Computed values

r2SCAN run on CuGeO₃ [Pbam, orthorhombic] finished: net magnetic moment = 0.0 μB per atom
r2SCAN+U+rVV10 run on CrVO₂Cl₂ [Pmm2, orthorhombic] finished: net magnetic moment = 0.5 μB per atom
r2SCAN run on Mn3Sn2S2 [R-3m] finished: net magnetic moment = 1.5 μB per atom
PBEsol run on ruthenium cobalt nickel germanide RuCo₂NiGe₂ [P3m1, trigonal] finished: net magnetic moment = 0.1 μB per atom